Calculated properties

Compound  Symmetry  Method  K0 [GPa]
Y4PtTe  Pnma  DFT-r2SCAN  64
Nb2RuCu3  P6_3/mmc, no. 194  DFT-PBEsol  208
Cs2AsOF5  I4mm, no. 107  DFT-r2SCAN  18
Ba4Ta2O9  P-3c1, no. 165  DFT-r2SCAN  84